Simulation summary

rhombohedral CoNbNi₃Rh in R3m by PBEsol+DMFT (remark: not the ground state) => electronic heat capacity coefficient γ 43.002 mJ/(mol K²)